{"compound": "rock-salt InN", "space_group": "Fm-3m", "method": "PET-OMat-S (machine-learned potential)", "unit cell volume [Å³]": 104.8, "number of atoms in the cell": 8}
{"compound": "Al2SrSi3S10", "space_group": "P4/mcc, #124", "method": "r²SCAN+rVV10", "unit cell volume (64 atoms) [Å³]": 1585, "volume per atom [Å³]": 24.77}
{"compound": "AlRh4Mg3", "space_group": "Im-3m, #229", "method": "DFT-r2SCAN", "volume of the conventional unit cell (16 atoms) [Å³]": 227.7}
{"compound": "NbTiSr2O6", "space_group": "I4/m, #87", "method": "SevenNet-0 (machine-learned potential)", "unit cell volume (20 atoms) [Å³]": 258.1}
{"compound": "VO2F", "space_group": "Cc", "method": "DFT-r2SCAN", "volume of the conventional unit cell [Å³]": 194.2, "number of formula units Z": 4}
{"compound": "TaSbO5", "space_group": "P4/n, #85", "method": "r²SCAN+D3(BJ)", "cell volume [Å³]": 184.2, "number of atoms in the cell": 14, "volume per atom [Å³]": 13.16}
{"compound": "UPTe", "space_group": "P4/nmm, #129", "method": "N12", "cell volume (Z = 2) [Å³]": 133.0, "volume per atom [Å³]": 22.17}
{"compound": "Nb3HfSi4", "space_group": "Pm, #6", "method": "PET-OMAD-S (machine-learned potential)", "unit cell volume (Z = 1) [Å³]": 124.1}
{"compound": "GaSc3O", "space_group": "Pm-3m, #221", "method": "DFT-PBEsol", "conventional cell volume [Å³]": 79.59, "number of formula units Z": 1}
{"compound": "Co4Ti3ZrGe4", "space_group": "Pm, #6", "method": "DFT-r2SCAN", "unit cell volume [Å³]": 168.5, "number of formula units Z": 1}
{"compound": "Co4K10O9", "space_group": "P1, #1", "method": "r²SCAN+U", "cell volume (23 atoms) [Å³]": 438.4, "volume per atom [Å³]": 19.06}
{"compound": "InLu5", "space_group": "P4/mmm, #123", "method": "optB88-vdW", "cell volume V (Z = 1) [Å³]": 161.9}
{"compound": "ordered Al0.5Ga0.5P", "space_group": "P-4m2, #115", "method": "DFT-PBEsol", "unit cell volume (4 atoms) [Å³]": 81.16}
{"compound": "Sn2Ca3O7", "space_group": "Cmc21, #36", "method": "DFT-HSE06", "unit cell volume [Å³]": 624.0, "number of formula units Z": 4}
{"compound": "L12 Rh3Zr", "method": "DFT-PBEsol", "volume of the conventional unit cell (Z = 1) [Å³]": 59.54}
{"compound": "PdSe", "space_group": "P42/m, #84", "method": "DFT-PBE", "cell volume (Z = 8) [Å³]": 327.8}